With r2SCAN, we obtain for the (101) surface of Ba2Sn [Pnma] (ending in BaSn over Ba) an outward displacement of the outermost Ba atoms relative to the slab centre of 0.17 Å and an outward displacement of the outermost Sn atoms relative to the slab centre of -0.35 Å.
Calculations on a (001)-oriented surface of Na2PdO3 [C2/m] (terminated by a half-occupied layer of Na over 3 O) with r2SCAN (remark: The ionisation energy lies outside the usual range, so it may be wrong) yield an outward displacement of the outermost Na atoms relative to the slab centre of -0.33 Å.
With r2SCAN, we obtain for a (001)-oriented surface of SrGd2O4 [Pnma] (terminated by O over O and Sr) an outward displacement of the outermost O atoms relative to the slab centre of -0.23 Å.
Calculations on a (100)-oriented surface of CsCl-type NiGa (terminated by a half-occupied layer of Ga over Ni) with r2SCAN yield an outward displacement of the outermost Ga atoms relative to the slab centre of -0.18 Å.
Calculations on a (10-10)-oriented surface of Li2Pt [P6/mmm] (terminated by Li over Pt) with r2SCAN yield an outward displacement of the outermost Li atoms relative to the slab centre of 0.01 Å.
With r2SCAN+U, we obtain for a (01-12)-oriented surface of MnWF6 [R-3] (terminated by F over 2 F) an outward displacement of the outermost F atoms relative to the slab centre of 0.01 Å.
With r2SCAN, we obtain for the (102) surface of Ca4(CN2)N2 [Pnma] (ending in N (out of CaN2) over C (out of CaC), Ca (out of CaC), CaN, CaCN2, CaN (out of CaN2) and N) an outward displacement of the outermost N atoms relative to the slab centre of -1.58 Å.
With r2SCAN, we obtain for the (0001) surface of MnAl2Si [P63/mmc] (ending in Al over MnSi) an outward displacement of the outermost Al atoms relative to the slab centre of -0.10 Å.
With r2SCAN, we obtain for a (10-10)-oriented surface of Cu3Sn [P63/mmc] (terminated by Sn over Cu) an outward displacement of the outermost Sn atoms relative to the slab centre of 0.08 Å.
Calculations on a (331)-oriented surface of palladium hydride [Fm-3m] (terminated by a half-occupied layer of H over Pd) with r2SCAN yield an outward displacement of the outermost H atoms relative to the slab centre of -0.27 Å.
With r2SCAN, we obtain for a (110)-oriented surface of MgZrPt2 [Fm-3m] (terminated by MgZrPt2 over MgZrPt2) an outward displacement of the outermost Mg atoms relative to the slab centre of 0.14 Å, an outward displacement of the outermost Zr atoms relative to the slab centre of -0.09 Å and an outward displacement of the outermost Pt atoms relative to the slab centre of -0.19 Å.
Calculations on a (001)-oriented surface of SrGeS3 [C2/m] (terminated by SrS3 over 2 Ge) with r2SCAN+rVV10 yield an outward displacement of the outermost S atoms relative to the slab centre of 0.09 Å and an outward displacement of the outermost Sr atoms relative to the slab centre of -0.24 Å.
With r2SCAN, we obtain for the (001) surface of TiO2-II [Pbcn] (ending in O over Ti) an outward displacement of the outermost O atoms relative to the slab centre of -0.04 Å.
With r2SCAN+rVV10, we obtain for a (001)-oriented surface of ZnIn2SeS3 [P2/m] (terminated by Se over S) an outward displacement of the outermost Se atoms relative to the slab centre of 0.02 Å.
Calculations on the (001) surface of YCu2Si2 [I4/mmm] (ending in half a plane of Y over Si) with r2SCAN yield an outward displacement of the outermost Y atoms relative to the slab centre of -0.36 Å.
With r2SCAN, we obtain for a (112)-oriented surface of tricopper silicide [I4/mmm] (terminated by Cu3Si over Cu3Si) an outward displacement of the outermost Cu atoms relative to the slab centre of 0.03 Å and an outward displacement of the outermost Si atoms relative to the slab centre of 0.04 Å.
Calculations on a (111)-oriented surface of CaIn [Pm-3m] (terminated by a half-occupied layer of In over Ca) with r2SCAN yield an outward displacement of the outermost In atoms relative to the slab centre of -0.25 Å.
With r2SCAN+rVV10, we obtain for a (001)-oriented surface of Eu3Bi2S4F4 [I4/mmm] (terminated by BiS over S) an outward displacement of the outermost Bi atoms relative to the slab centre of -0.08 Å and an outward displacement of the outermost S atoms relative to the slab centre of -0.13 Å.
With r2SCAN, we obtain for the (110) surface of tetragonal WSi2 [I4/mmm] (ending in WSi2 over WSi2) an outward displacement of the outermost W atoms relative to the slab centre of -0.12 Å and an outward displacement of the outermost Si atoms relative to the slab centre of 0.03 Å.
Calculations on a (10-10)-oriented surface of NiAs-type platinum monobismuthide (terminated by Bi over 2 Pt) with r2SCAN yield an outward displacement of the outermost Bi atoms relative to the slab centre of -0.18 Å.
Calculations on a (001)-oriented surface of SrAu2Ge2 [I4/mmm] (terminated by a half-occupied layer of Sr over Ge) with r2SCAN yield an outward displacement of the outermost Sr atoms relative to the slab centre of -0.42 Å.
With r2SCAN, we obtain for a (111)-oriented surface of Mn2Fe21B6 [Fm-3m] (terminated by 3 Fe over 3 Fe and 3 B) an outward displacement of the outermost Fe atoms relative to the slab centre of -0.09 Å.
Calculations on a (110)-oriented surface of Na2CuAs [Cmcm] (terminated by Na over As) with r2SCAN yield an outward displacement of the outermost Na atoms relative to the slab centre of -0.33 Å.
With r2SCAN, we obtain for a (101)-oriented surface of manganese tetraboride [Pnnm] (terminated by B over B and Mn) an outward displacement of the outermost B atoms relative to the slab centre of -0.10 Å.